DFT results

At the MACE-MPA-0 (machine-learned potential) level, tetragonal Ti₂Pt [#139] shows a cell volume V of 95.67 Å³ and a number of atoms in the cell of 6.
At the r2SCAN meta-GGA level, trigonal Ga₂InN₂As [#156] shows a cell volume V (6 atoms) of 97.85 Å³.
According to r2SCAN meta-GGA, orthorhombic Na₅ReN₄ [#59] has a cell volume V (20 atoms) of 307.6 Å³ and a volume per atom of 15.38 Å³.
At the revTPSS level, cubic Lu₄Sb₃P [#221] shows a cell volume V of 206.4 Å³ and a number of atoms in the cell of 8.
According to HSEsol, Au3InCl6 [R-3] has a cell volume V (hexagonal axes, Z = 3) of 903.3 Å³ and a volume per atom of 30.11 Å³.
According to r2SCAN meta-GGA, monoclinic Al₅BNP₃As₂ [#6] has a cell volume V (Z = 1) of 212.3 Å³.
At the HSE06 hybrid DFT level, tetragonal CsRbCd₂Sb₂ [#99] shows a cell volume V (6 atoms) of 217.1 Å³ and a volume per atom of 36.19 Å³.
At the rVV10 level, triclinic Pb₂CdO₂BrCl [#2] shows a cell volume V (14 atoms) of 322.1 Å³.